Calculated properties

When a-Si₀.₅Na₀.₃₅K₀.₁₅O₁.₂₅ is calculated with r²SCAN+rVV10 (remark: a learned potential made the glass; the cells have voids), the ⟨Z*⟩ of K is 1.16 e, the ⟨Z*⟩ of Na is 1.04 e, the ⟨Z*⟩ of O is -1.59 e and the ⟨Z*⟩ of Si is 2.91 e. We ran r²SCAN+rVV10 on amorphous In46Zn35Sn19 oxide (remark: a learned potential made the glass) and found that its ⟨Z*⟩ of In is 3.25 e, its ⟨Z*⟩ of O is -2.11 e, its ⟨Z*⟩ of Sn is 3.95 e and its ⟨Z*⟩ of Zn is 2.17 e. When a-Zn₀.₄₆Sn₀.₂₃In₀.₁₇W₀.₁₄O₁.₅₉ is calculated with r²SCAN+rVV10 (remark: a learned potential made the glass), the ⟨Z*⟩ of In is 3.38 e, the ⟨Z*⟩ of O is -2.08 e, the ⟨Z*⟩ of Sn is 4.04 e, the ⟨Z*⟩ of W is 5.52 e and the ⟨Z*⟩ of Zn is 2.24 e.